DFT results

PbP2O7 (space group P21) / r²SCAN / O 2p electron count per atom (filled states): 5.0 / occupied O 2p band center relative to the valence band maximum: -2.49 eV
C4H14B5NO11 (space group P-1) / r2SCAN+rVV10 / O 2p electron count per atom (filled states): 4.9 / occupied O 2p band center relative to the valence band maximum: -3.62 eV / N 2p electron count per atom (filled states): 3.6 / occupied N 2p band center relative to the valence band maximum: -6.86 eV
Cd2GeSiAs4 (space group I-4), at 600 K / r2SCAN+rVV10 / 50% thermal conductivity accumulation frequency at 100 nm grain size: 43 cm⁻¹ / 90% thermal conductivity accumulation frequency at 100 nm grain size: 117 cm⁻¹
hexagonal Cs2NaFeF6 (space group R-3m), T/K = 300 / r2SCAN+U / 50% thermal conductivity accumulation frequency at 100 nm grain size: 36 cm⁻¹ / 90% thermal conductivity accumulation frequency at 100 nm grain size: 112 cm⁻¹
Ni2IrPt2 (space group R-3m) / r²SCAN (remark: metallic, and in good metals electrons carry most of the heat) / B/G: 2.77 / speed of longitudinal sound waves: 4.72 km s⁻¹ / S-wave velocity V_S: 2.33 km s⁻¹ / Debye sound velocity v_D: 2.62 km s⁻¹ / T_Debye: 327 K / minimum lattice thermal conductivity: 0.92 W/m-K
HfTiO4 (space group I41md), electrons / HSE06 + SOC / Seebeck coefficient at 600 K and a carrier concentration of 1e+18 cm⁻³: -837 μV/K / Seebeck coefficient at 600 K and a carrier concentration of 1e+19 cm⁻³: -639 μV/K / Seebeck coefficient at 600 K and a carrier concentration of 1e+20 cm⁻³: -441 μV/K / Seebeck coefficient at 600 K and a carrier concentration of 1e+21 cm⁻³: -244 μV/K
Al0.042Sc1.958O3 (space group Ia-3), statistically disordered mixed crystal / HSE / calculated energy gap including spin-orbit interaction: 5.69 eV / calculated bandgap bowing coefficient b: 1.54 eV
YMg3Ga2 (space group Immm) / r²SCAN / bulk modulus B_0: 54 GPa
La3Zn8In3 (space group Immm) / r²SCAN / bare conduction-electron plasma energy E_p: 3.50 eV / lowest bare plasma energy over all polarisations: 2.53 eV / first (lowest) plasmon energy: 12.34 eV / plasmonic figure of merit −ε′/ε″ at 633 nm: 0.39 / solar absorptance at zero transmittance: 35 % / T_lum (film thickness 10 nm): 21 %
Sc12Ni6Bi (space group Im-3) / r²SCAN / DOS at E_F with SOC: 1.05 per eV per atom
Ni2PtCu5 (space group I4/mmm) / r²SCAN / average on-site plus induced spin moment μ_s per Ni: 0.25 μ_B
ScGaCO (space group R-3m) / GGA-PBEsol / CBM effective mass: 0.70 m₀